Simulation summary

[MN15-L] tetragonal Ru2Co3PtAl6 in P4/mmm (remark: another spin order may be lower): net magnetisation = 0.75 μB per formula unit
[PBEsol] UAuSn in P63/mmc (remark: other calculations of this phase find no net moment): net magnetisation = 2.67 μB per formula unit
[r2SCAN] tetragonal Tl12Ru12O41 in I-4m2 (remark: the magnetic order is undecided): net magnetisation = 0.00 μB per formula unit
[r2SCAN+rVV10] monoclinic CoSn23Ge8Te32 in Cm: net magnetisation = 0.16 μB per formula unit